r²SCAN gives La3Co (Pnma) (remark: metallic, and in good metals electrons carry most of the heat) a B/G ratio of 2.54, a speed of longitudinal sound waves of 2.66 km/s, a transverse sound velocity of 1.35 km/s, a mean acoustic wave velocity of 1.52 km/s, a Debye temperature of 145 K and a minimum lattice contribution to the thermal conductivity of 0.31 W/(m·K). r²SCAN predicts that CrMg3N4 (Pmn21) has a C44 of 67.0 GPa, a C55 of 71.6 GPa and a C66 of 54.6 GPa. vdW-DF2 predicts that Heusler SnTiPd2 has a formation energy per atom of -0.41 eV atom⁻¹. PET-OMat-S (machine-learned potential) predicts that AlPdSr2 (R3m) has a lowest zone-centre optic mode frequency (negative when imaginary) of 73.44 cm-1. LDA gives MnCoB2 (Pmc21) (at 6 GPa) an electronic DOS in a window of about ±0.4 eV centered on the Fermi energy of 0.862 states/eV per atom, a spin polarisation near the Fermi level of -14.65 % and a highest spin moment of any atom of 1.366 μ_B. HSE06 predicts that LiCrPO4F (P-1) has a max abs(m) in Cr atomic spheres of 2.45 μ_B. r²SCAN+rVV10 shifted to the HSE06 gap gives Mg3Rb2Cl8 (C2/m) a long-wavelength limit of the optical refractive index n∞ of 1.61, an electronic dielectric constant of 2.59, a refractive index at 589 nm of 1.63, a birefringence Δn at long wavelengths of 0.007, a Δn(589 nm) of 0.007 and a Vd of 53. r²SCAN+rVV10 gives a film of post-perovskite CaPtO3(001) on cubic SrTe(100) a shortest nearest-neighbor distance across the interface of 2.35 Å. r²SCAN+rVV10 shifted to the HSE06 gap predicts that CsLuP2Se7 (C2) has a n(589 nm) nearly ⊥ ab of 2.52, an index of refraction for b-polarized light (589 nm) of 2.57 and an index of refraction at 4° to the a-axis for a wavelength of 589 nm of 2.69. HSE06 gives PaY2Li2S6 (C2/m) a computed minimum direct energy gap of 1.74 eV. optB88-vdW predicts that the (001) surface of Ga2PtLa (Cmcm) (8.6 Å thin film) has a work function of 3.98 eV. r²SCAN+rVV10 predicts that a film of hexagonal LaGa2(10-12) on tetragonal InGaP2(100) [zincblende (110)] (remark: this method failed a lab check: work of separation) has an interfacial work of separation of 1.70 J/m². r²SCAN+rVV10 predicts that LiCeBr5 (C2/c) has a number of electrons in occupied 5d states per Ce atom of 2.0, a number of electrons in occupied 4f states per Ce atom of 1.0, a DOS-weighted average of E − E_VBM over occupied Ce 4f states of -0.73 eV, a number of electrons in occupied 4p states per Br atom of 5.3 and a DOS-weighted average of E − E_VBM over occupied Br 4p states of -1.18 eV. rev-vdW-DF2 gives PdS2F6 (P-1) a ρ_calc of 3.486 g cm⁻³, a mean NN distance of 1.746 Å, a cell parameter a of 4.192 Å, a cell length b of 4.628 Å, a length of lattice vector c of 7.219 Å and a mean first-shell distance at the F site of 1.751 Å. phonons alone in r²SCAN, at 300 K predicts that GaNiPr3 (Pmc21) (spin-orbit: if heavy) has a phonon-limited electrical resistivity at 300 K (r2SCAN, including any spin-orbit correction) of 204.79 μΩ·cm and a r2SCAN electron mean free path at 300 K, including any spin-orbit correction of 1.1 nm. r²SCAN predicts that Cu2CaGe2 (I4/mmm) has a √⟨u_c²⟩ of Ca at 298 K of 0.100 Å, a r.m.s. amplitude of thermal vibration of Ca transverse to the c-axis at T = 298 K of 0.086 Å, a √⟨u_c²⟩ of Cu at 298 K of 0.093 Å, a r.m.s. amplitude of thermal vibration of Cu transverse to the c-axis at T = 298 K of 0.108 Å, a √⟨u_c²⟩ of Ge at 298 K of 0.089 Å and a r.m.s. amplitude of thermal vibration of Ge transverse to the c-axis at T = 298 K of 0.089 Å. r²SCAN+rVV10 predicts that Cr(110) on Al2O3(11−20) (corundum structure) has an interfacial distance of 1.70 Å. r²SCAN gives RhVAs (P-62m) a net magnetic moment μ of 0.00 μ_B/atom. GLLB-SC predicts that HfO2 (Pbcn) (-0.75% strain applied along the [001] axis) has a CBM effective mass of 1.08 m_e. r²SCAN+rVV10 gives Ag2KRbBr4 (I222) a number of electrons in occupied 4p states per Rb atom of 6.0, a DOS-weighted average of E − E_VBM over occupied Rb 4p states of -10.25 eV, a number of electrons in occupied 3p states per K atom of 6.0, a DOS-weighted average of E − E_VBM over occupied K 3p states of -13.25 eV, a number of electrons in occupied 4d states per Ag atom of 9.9 and a DOS-weighted average of E − E_VBM over occupied Ag 4d states of -3.09 eV. r²SCAN+rVV10 with HSE06 band edges gives cubic SrO(100) on rhombohedral NaNO3(10-14) a hole barrier from SrO into NaNO3 of 3.17 eV and an electron barrier from NaNO3 into SrO of 2.82 eV. r²SCAN predicts that the Co3Si/a-HfO2 interface (remark: a learned potential made the glass) has a metal work function after separation from the dielectric of 4.311 eV and an ideal work of separation with unrelaxed surfaces of 1.805 J/m². r²SCAN+rVV10 gives Pu2NaCs3Cl9 (P-3m1) a net magnetic moment μ of 0.00 μ_B/atom. r²SCAN+U predicts that VSnMg2O6 (P1) has an effective mass of conduction electrons along a direction inclined 8° to the reciprocal lattice vector a* of 1.6 m_e, an electron effective mass at 11° from [01−1] of 2.4 m_e and an electron effective mass at 13° from [011] of 2.9 m_e. r²SCAN predicts that Fe2Cs3Br9 (R-3c) has an incompressibility of 13 GPa. r²SCAN+rVV10 gives glassy ZrO2-La2O3-SiO2-TiO2 (16.1 mol% SiO2, 14.9 mol% La2O3 and 13.8 mol% TiO2, balance ZrO2) (remark: a learned potential made the glass) a Cahill–Pohl κ_min at 300 K of 0.97 W/(m·K), a Cahill–Pohl κ_min in the high-temperature limit of 1.1 W/(m·K), a longitudinal sound velocity of 5.46 km/s and a transverse acoustic velocity of 2.80 km/s. r²SCAN predicts that V3Nb2As2 (C2/m) has a C44 of 103 GPa, a C55 of 63.3 GPa, a C66 of 118 GPa, a C15 of -10.6 GPa, a C25 of 25.2 GPa and a C35 of -6.2 GPa. r²SCAN gives SnInPd2Sr (P21/m) a reflectivity at 450 nm of 46 %, a reflectivity at 550 nm of 67 %, a reflectivity at 633 nm of 69 % and a reflectivity at 650 nm of 70 %. r²SCAN with HSE06 band edges gives a Tm interstitial in TmLaO3 (Pnma) (growth conditions giving the lowest defect formation energy) a formation energy ΔEf with the Fermi level at the center of the bandgap of 2.03 eV. r²SCAN predicts that CuZr4Si (P4/mcc) has a g(EF) of 1.00 per eV per atom. r²SCAN with spin–orbit coupling predicts that Ga2S3 (R-3m) (remark: The undoped crystal's own electrons and holes change the coefficient by 10 μV/K or more up to 10¹⁹ per cm³ at 600 K and up to 10²⁰ at 900 K, and the second set's often at heavier doping and lower temperature too. Those values, of which some even have their sign reversed, hang on the gap, and on giving electrons and holes the same relaxation time. r2SCAN usually makes a gap too narrow) has an intrinsic a-axis thermopower at 300 K of -792 μV K⁻¹, an intrinsic a-axis thermopower at 600 K of -395 μV K⁻¹, an intrinsic a-axis thermopower at 900 K of -262 μV K⁻¹, an undoped thermopower at 600 K with ∇T along c of 41 μV K⁻¹ and an undoped thermopower at 900 K with ∇T along c of 32 μV K⁻¹. HSE06 predicts that AlCuY2 (Fm-3m) has a formation energy per atom of -0.38 eV atom⁻¹.